{"compound": "glassy GeSiAsSe (atomic ratio Ge:Si:As:Se = 21:18:27:34)", "method": "r2SCAN with HSE06's shift", "remark": "a learned potential made the glass", "refractive index at 1550 nm": 3.391}
{"compound": "thortveitite (Sc2Si2O7)", "space_group": "C2/m", "method": "DFT-r2SCAN", "mean linear thermal expansion (1300 K) [ppm/K]": 4.8}
{"compound": "monoclinic KVN2", "space_group": "C2/c", "method": "r2SCAN+rVV10", "density [g/cm³]": 2.95, "energy above competing phases [meV/atom]": 27, "cohesive energy [eV/atom]": 4.82}
{"compound": "C14H11CsO4", "space_group": "C2/c", "method": "r2SCAN+rVV10", "electron mass (at 19° from the normal to the bc plane) [m_e]": 4.5, "electron mass (along b) [m_e]": 7.3, "electron mass (at 19° from c) [m_e]": 8.0}